Simulation summary

## RuTe2 in Pa-3
r2SCAN meta-GGA results
conventional cell volume (Z = 4): 266.8 Å³
volume per atom: 22.23 Å³

## CrMnPSb in P3m1
PET-OMat-S (machine-learned potential) results
conventional cell volume (Z = 1): 65.76 Å³

## barium copper arsenide BaCuAs₂ in R3̄m
r2SCAN meta-GGA results
conventional cell volume (hexagonal axes, 12 atoms): 285.2 Å³
volume per atom: 23.77 Å³

## intermetallic Nb₈Ru in I4/mmm
r2SCAN meta-GGA results
conventional cell volume: 312.7 Å³
number of atoms in the cell: 18
volume per atom: 17.37 Å³

## lithium titanium vanadium nitride Li₂Ti₂VN₅ in Cm
r2SCAN meta-GGA results
conventional cell volume: 185.0 Å³
number of atoms in the cell: 20

## MgSe in I4/mcm
r2SCAN meta-GGA results
conventional cell volume: 440.6 Å³
number of atoms in the cell: 16

## CuAl2-type Ta₂Ni
DFT (PBEsol) results
conventional cell volume: 182.5 Å³
number of formula units Z: 4

## Cu3Ag in Pmm2
HSE06 hybrid DFT results
conventional cell volume (4 atoms): 54.30 Å³
volume per atom: 13.57 Å³

## intermetallic ZnPdCu₂ in P4/mmm
SOGGA results
conventional cell volume (Z = 1): 49.91 Å³

## chromium iron cobalt silicide CrFeCo₆Si₈ in R3
SevenNet-l3i5 (machine-learned potential) results
conventional cell volume (hexagonal axes, Z = 3): 531.3 Å³

## potassium bromide KBr₂ in R3̄m
optPBE-vdW results
conventional cell volume (hexagonal axes, Z = 6): 793.2 Å³
volume per atom: 44.07 Å³

## lithium thorium nitride Li₂ThN₂ in P3̄m1
r2SCAN+rVV10 results
conventional cell volume: 64.50 Å³
number of formula units Z: 1